Calculated properties

r2SCAN meta-GGA predicts that rhombohedral Na8CmSi6O18 (R-3m) has an energy above hull of 27 meV/atom, a cohesive energy of 5.45 eV/atom, a density of 3.50 g/cm³, a net moment of 6 μB per formula unit and a formation energy with spin-orbit coupling of -2.680 eV/atom. r²SCAN+rVV10 gives monoclinic K2LiIn3I6 (C2/m) an energy above hull of 57 meV/atom, a cohesive energy of 2.67 eV/atom, a density of 4.20 g/cm³ and a formation energy with spin-orbit coupling of -0.981 eV/atom. r²SCAN+rVV10 predicts that triclinic C11H7Cl3N2O (P-1) has an energy above hull of 330 meV/atom, a cohesive energy of 4.98 eV/atom and a density of 1.70 g/cm³. r²SCAN+rVV10 predicts that triclinic C26H20O4 (P-1) has an energy above hull of 245 meV/atom, a cohesive energy of 5.26 eV/atom and a density of 1.41 g/cm³. r²SCAN+rVV10 predicts that C12H10Mn2N4O10 (P21/c) has an energy above hull of 176 meV/atom, a cohesive energy of 5.17 eV/atom and a density of 2.10 g/cm³. r²SCAN+rVV10 predicts that rhombohedral Rb2KAmCl6 (R-3m) has an energy above hull of 83 meV/atom, a cohesive energy of 3.62 eV/atom, a density of 3.07 g/cm³ and a formation energy with spin-orbit coupling of -2.323 eV/atom. r²SCAN+rVV10 predicts that monoclinic C16H16N2O4Se (C2/c) has an energy above hull of 200 meV/atom, a cohesive energy of 4.95 eV/atom and a density of 1.71 g/cm³. r²SCAN+rVV10 predicts that monoclinic K2LaUTe4 (P2/m) has an energy above hull of 0.0 meV/atom, a cohesive energy of 4.26 eV/atom, a density of 5.31 g/cm³ and a formation energy with spin-orbit coupling of -1.473 eV/atom. r²SCAN+rVV10 gives AlSiS (R-3m) an energy above hull of 24 meV/atom, a cohesive energy of 4.56 eV/atom and a density of 2.25 g/cm³. r²SCAN+rVV10 gives tetragonal Tl4GaBr5 (I4/mmm) an energy above hull of 80 meV/atom, a cohesive energy of 2.81 eV/atom, a density of 6.15 g/cm³ and a formation energy with spin-orbit coupling of -0.755 eV/atom. r²SCAN+rVV10 gives C17H14S (P-1) an energy above hull of 143 meV/atom, a cohesive energy of 5.21 eV/atom and a density of 1.39 g/cm³. r²SCAN+rVV10 gives Cs2(N3)I (P4/mbm) an energy above hull of 0.0 meV/atom, a cohesive energy of 3.68 eV/atom, a density of 4.12 g/cm³ and a formation energy with spin-orbit coupling of -0.774 eV/atom. r2SCAN meta-GGA predicts that monoclinic SrLaO2(O2) (Cm) has an energy above hull of 90 meV/atom, a cohesive energy of 5.38 eV/atom and a density of 4.85 g/cm³. r²SCAN+U gives tetragonal Cs3UI6 (P4_2/m) an energy above hull of 0.0 meV/atom and a density of 4.61 g/cm³. r²SCAN+rVV10 gives monoclinic KUSe3S (P2_1/m) an energy above hull of 77 meV/atom, a cohesive energy of 4.21 eV/atom, a density of 5.58 g/cm³ and a formation energy with spin-orbit coupling of -1.203 eV/atom. r²SCAN+rVV10 predicts that rhombohedral Cs4YNp3S8 (R-3m) has an energy above hull of 0.0 meV/atom, a cohesive energy of 4.92 eV/atom, a density of 5.50 g/cm³ and a formation energy with spin-orbit coupling of -1.950 eV/atom. r²SCAN+U gives MnP2O6 (C2/c) an energy above hull of 0.0 meV/atom and a density of 3.24 g/cm³. Experiment gives MnP2O6 (amorphous) a density of 2.92 g/cm³ (melt-quenched glass). r²SCAN+rVV10 gives orthorhombic Ba4PHS2 (Imma) an energy above hull of 70 meV/atom, a cohesive energy of 4.30 eV/atom and a density of 4.14 g/cm³. r2SCAN meta-GGA predicts that rhombohedral Nb2Ru3Ge2 (R3m) has an energy above hull of 0.0 meV/atom, a cohesive energy of 6.11 eV/atom and a density of 9.49 g/cm³. r²SCAN+rVV10 gives monoclinic C14H19NO2 (P2_1) an energy above hull of 137 meV/atom, a cohesive energy of 4.71 eV/atom and a density of 1.24 g/cm³. r²SCAN+U gives monoclinic NbVO4 (C2/c) an energy above hull of 78 meV/atom and a density of 5.65 g/cm³. r²SCAN+U predicts that KTl2CrF6 (Fm-3m) has an energy above hull of 0.0 meV/atom, a density of 5.98 g/cm³ and a formation energy with spin-orbit coupling of -2.618 eV/atom. r²SCAN+U gives monoclinic BiCo3O8 (P2_1) an energy above hull of 189 meV/atom, a density of 6.10 g/cm³ and a formation energy with spin-orbit coupling of -0.837 eV/atom. r²SCAN+rVV10 predicts that C8H2Cl5N (P21/m) has an energy above hull of 194 meV/atom, a cohesive energy of 4.91 eV/atom and a density of 1.93 g/cm³. r²SCAN+rVV10 gives rhombohedral Rb2Na2BaBi2 (R-3m) an energy above hull of 24 meV/atom, a cohesive energy of 2.29 eV/atom, a density of 4.72 g/cm³ and a formation energy with spin-orbit coupling of -0.667 eV/atom. r²SCAN+U predicts that monoclinic Ba3CeCr2O9 (C2) has an energy above hull of 67 meV/atom and a density of 6.48 g/cm³. r²SCAN+rVV10 gives cubic (NH4)2PtI6 (Fm-3m) an energy above hull of 0.0 meV/atom, a cohesive energy of 2.94 eV/atom, a density of 4.81 g/cm³ and a formation energy with spin-orbit coupling of -0.397 eV/atom. Experimentally, (NH4)2PtI6 (Fm-3m) has a density of 4.61 g/cm³ (298 K). r2SCAN meta-GGA predicts that CuIn2S4 (Imma) has an energy above hull of 80 meV/atom, a cohesive energy of 3.49 eV/atom and a density of 4.67 g/cm³. r²SCAN+rVV10 gives tetragonal Rb2KWS4 (I-4) an energy above hull of 94 meV/atom, a cohesive energy of 3.99 eV/atom, a density of 3.31 g/cm³ and a formation energy with spin-orbit coupling of -1.070 eV/atom. r²SCAN+U gives K2AgPu3O12 (R-3m) an energy above hull of 131 meV/atom and a density of 6.41 g/cm³. r²SCAN+U gives triclinic Cs2CuPu3O12 (P-1) an energy above hull of 71 meV/atom and a density of 6.67 g/cm³. r2SCAN meta-GGA gives monoclinic NaLiCuBr3 (P2_1/m) an energy above hull of 39 meV/atom, a cohesive energy of 3.03 eV/atom and a density of 3.88 g/cm³.